- monoclinic Sn2PbBaS4 (C2/m): GGA-PBE unit cell volume 447.5 Å³, number of atoms in the cell 16
- tetragonal InAg2CaS4 (I-42m): BEEF-vdW unit cell volume 369.7 Å³, number of atoms in the cell 16